First-principles data

FeCoNi (Imm2) / MACE-MPA-0 (machine-learned potential) / conventional cell volume: 67.60 Å³ / number of atoms in the cell: 6
tetragonal LiCd2GaS4 (I-4) / DFT-PBEsol / conventional cell volume (Z = 2): 352.5 Å³
H5PCl2 (Imm2) / vdW-DF2 / conventional cell volume: 306.1 Å³ / number of atoms in the cell: 16
tetragonal Na2Li2Ru7Ga2Al6 (I4/mmm) / r2SCAN+rVV10 / conventional cell volume: 583.7 Å³ / number of formula units Z: 2